Calculated properties

We ran r²SCAN+rVV10 on glassy Si–Te–O (16.7 at.% Si, 16.7 at.% Te and 66.7 at.% O) (remark: a learned potential made the glass) and found that its density is 4.12 g/cm³. We ran r²SCAN+rVV10 on SrZrBi3 in Pbcm, orthorhombic and found that its states at the Fermi level is 0.58 per eV per atom.